Simulation summary

Ti2PdPt3 [Cmmm] | r2SCAN | real permittivity ε′ at 633 nm: 6.9 | absorptive part ε_2 of the complex permittivity for 633 nm light: 28